Simulation summary

DFT-PBE predicts that tetragonal La₂ScAlO₆ (No. 87) has a magnetic moment of 0.0 μB per atom.
DFT-PBE gives orthorhombic MoFe₂B₄ (No. 71) a calculated density of 7.16 g/cm³, an E_hull (compound itself excluded from the hull) of 1 meV/atom, a cohesive energy E_c of 6.28 eV per atom and a total DOS at the Fermi energy of 0.46 per eV per atom.
GFN1-xTB (tight binding) predicts that hexagonal SiGe (No. 187) (+1.2% equibiaxial strain in (0001)) has a cell volume per atom of 24 Å³ per atom.
DFT-PBEsol gives trigonal Li₂AgHF₂ (No. 164) (+3% equibiaxial strain in (0001)) a lattice parameter a of 2.993 Å, a lattice parameter c of 8.016 Å, a calculated density of 4.293 g/cm³, a mean nearest-neighbor separation of 2.110 Å, a shortest H–neighbor distance in the first coordination shell of 2.092 Å and a distance from H to its farthest first-shell neighbor of 2.092 Å.
DFT-r2SCAN predicts that tetragonal Sc₂ZnGa (No. 123) has a formation energy per atom of -0.5 eV per atom.
DFT-r2SCAN gives rhombohedral HfMoC₂ (No. 166) a magnetic moment of 0.0 μB per atom.
VASP (PBEsol with hybrid band edges) gives (N, O)-codoped GaSe (10^18 and 10^16 cm⁻³, respectively) grown at 575 °C and an anion share of 1 an acceptor binding energy of 0.365 eV, a log10 of the number of compensating elementary charges per cm³ of 16.92 and a μ − μ_sat of 1.28 eV.
r2SCAN, from the optical spectrum predicts that cubic Li₂PtGe (No. 216) has a plasma frequency of the conduction electrons of 7.49 eV.
r2SCAN+D3(BJ) predicts that rhombohedral cadmium chloride (No. 166) ([11̄00], [0001] shear strain component = +4.5%) has a min. optical phonon freq. at Γ (imag. as negative) of 133.3 cm⁻¹.
r2SCAN+rVV10 predicts that CaTaO3 (Cmcm) has a plasma energy (minimum over polarisation directions) of 0.50 eV, a total solar absorptance of a smooth, flat surface of 64 %, a plasmonic quality factor −ε_1/ε_2 at 633 nm of 0.00 and a reflectance R at λ = 633 nm of 39 %.
PBEsol, fully quasi-harmonic gives monoclinic AcTaO₄ (No. 15) a PBEsol orientation-averaged coefficient of linear thermal expansion α at room temperature in the full quasiharmonic approximation of 11.8 ×10⁻⁶ K⁻¹.
WC gives SrCaCo2O4 (P4/mmm) (1 + 1 superlattice) a density of electronic states g(E) within roughly 0.4 eV on either side of the Fermi level of 0.652 states/eV per atom, a spin polarization around the Fermi energy of -73.83 % and a highest spin magnetic moment among all atomic sites of 1.752 Bohr magnetons.